PuBr3-type NdBr3 / r²SCAN+rVV10 / mean on-site interatomic force constant (IFC) for Nd 124 N/m / mean on-site interatomic force constant (IFC) for Br 68 N/m
WAlO4 [P2_1/c] / r²SCAN+U / mean on-site interatomic force constant (IFC) for Al 267 N/m / mean on-site interatomic force constant (IFC) for W 556 N/m / mean on-site interatomic force constant (IFC) for O 264 N/m
Mg6Sr4F19 [I23] / r²SCAN / mean on-site interatomic force constant (IFC) for Sr 66 N/m / mean on-site interatomic force constant (IFC) for Mg 206 N/m / mean on-site interatomic force constant (IFC) for F 95 N/m
MgCaK2Sb2 [P-4m2] / r²SCAN+rVV10 / mean on-site interatomic force constant (IFC) for K 22 N/m / mean on-site interatomic force constant (IFC) for Ca 95 N/m / mean on-site interatomic force constant (IFC) for Mg 52 N/m / mean on-site interatomic force constant (IFC) for Sb 74 N/m